| Formula | Symmetry | Case | Method | Lattice thermal conductivity κL of an individual 100 nm crystallite along the a axis [W/(m·K)] | b-axis κph within one 100 nm crystallite [W/(m·K)] | κL along c in a single 100 nm grain [W/(m·K)] |
|---|---|---|---|---|---|---|
| Nd3GaO6 | Cmc21 | T/K = 300 | r²SCAN | 2.7 | 2.4 | 3.5 |